First-principles data

Formula	Space group	Method	Lowest optical phonon frequency at Γ [cm^-1]	Highest phonon frequency at Γ with the non-analytical term correction [cm^-1]
Ag1 Lu1 Se2	P-3m1, No. 164	r²SCAN+rVV10	45	201
Mg2 Sb1 Te4 Tl1	R-3m, No. 166	r²SCAN+rVV10	-51	245
Cs1 Na1 P2 Pt1	Cmcm, No. 63	r²SCAN+rVV10	55	512
ordered Sn0.5Ge0.5Te	P21/m, No. 11	r²SCAN+rVV10	23	175